DFT results

Task: estimate the DFT (PBEsol) result for ordered Rb0.5K0.5HI2 [I422, tetragonal].
Answer: volume of the unit cell 1680 Å³ and number of atoms in the cell 48

Task: estimate the DFT-LDA result for L12 LuGa3.
Answer: volume of the unit cell (4 atoms) 68.38 Å³

Task: estimate the HSE06 hybrid DFT result for SrCuPb [I4_1md, tetragonal].
Answer: volume of the unit cell 340.9 Å³ and number of formula units Z 4

Task: estimate the DFT-LDA result for Ti2Bi [I4/mmm, tetragonal].
Answer: volume of the unit cell 228.4 Å³ and number of atoms in the cell 12

Q: What does PET-OMat-S (machine-learned potential) give for trinickel phosphide (Ni3P) [Cmcm, orthorhombic]?
A: The volume of the unit cell is 176.0 Å³ and the number of formula units Z is 4.

Task: estimate the MS2 result for Sc3BPb [Pm-3m, cubic].
Answer: volume of the unit cell 102.6 Å³ and number of atoms in the cell 5

Q: What does r2SCAN meta-GGA give for NbCo2Al [P4/mmm]?
A: The volume of the unit cell (Z = 1) is 50.31 Å³.

Q: What does DFT (PBE) give for Al3PN2 [P3m1]?
A: The volume of the unit cell (6 atoms) is 80.87 Å³.

Q: What does r2SCAN meta-GGA give for GdCoGa2 [Cmmm, orthorhombic]?
A: The volume of the unit cell (Z = 4) is 291.8 Å³.

Q: What does DFT (PBEsol) give for zinc selenide (ZnSe)?
A: The volume of the unit cell (8 atoms) is 179.2 Å³ and the volume per atom is 22.40 Å³.

Q: What does r²SCAN+rVV10 give for niobium oxide diiodide (NbOI2) [C2, monoclinic]?
A: The volume of the unit cell (16 atoms) is 433.7 Å³.

Q: What does SOGGA11 give for LaAg2Ga2 [I4/mmm, tetragonal]?
A: The volume of the unit cell is 220.5 Å³ and the number of formula units Z is 2.

Task: estimate the r2SCAN meta-GGA result for AuMg4 [I4/mmm, tetragonal].
Answer: volume of the unit cell (Z = 2) 204.5 Å³

Q: What does DFT (PBEsol) give for Rb2SbSnH [P2_1/m, monoclinic]?
A: The volume of the unit cell is 340.9 Å³ and the number of atoms in the cell is 10.

Task: estimate the DFT (PBEsol) result for ordered Ga0.125Al0.875As [P-4m2, tetragonal].
Answer: volume of the unit cell (16 atoms) 365.2 Å³ and volume per atom 22.82 Å³

Task: estimate the r2SCAN meta-GGA result for CdTe2O5 [C2/c, monoclinic].
Answer: volume of the unit cell 508.2 Å³ and number of atoms in the cell 32

Task: estimate the r²SCAN+U result for CoFe2CrO6 [R3, rhombohedral].
Answer: volume of the unit cell (hexagonal axes, Z = 3) 290.4 Å³ and volume per atom 9.680 Å³

Q: What does r²SCAN+SOC give for MoSiGe [P3212]?
A: The volume of the unit cell (Z = 3) is 127.3 Å³.

Q: What does r2SCAN meta-GGA give for silver tetrachloropalladate (Ag2PdCl4) [P4/ncc, tetragonal]?
A: The volume of the unit cell is 658.6 Å³, the number of atoms in the cell is 28 and the volume per atom is 23.52 Å³.

Task: estimate the r2SCAN meta-GGA result for Mn5Ge4O18 [P-421m].
Answer: volume of the unit cell 498.4 Å³ and number of atoms in the cell 54

Task: estimate the r²SCAN+SOC result for K2NaLuF6 [I4/m, tetragonal].
Answer: volume of the unit cell (20 atoms) 318.0 Å³ and volume per atom 15.90 Å³

Q: What does r2SCAN meta-GGA give for Y8CAs3Se4 [R-3m, rhombohedral]?
A: The volume of the unit cell (hexagonal axes) is 1123 Å³ and the number of atoms in the cell is 48.

Task: estimate the PET-OMat-S (machine-learned potential) result for ordered In0.5Ga0.5Sb0.5As0.5 [R3m, rhombohedral].
Answer: volume of the unit cell (hexagonal axes) 357.7 Å³ and number of atoms in the cell 12

Q: What does r²SCAN+rVV10 give for Ba2CeCdSe5 [Cmc2_1, orthorhombic]?
A: The volume of the unit cell is 1075 Å³ and the number of atoms in the cell is 36.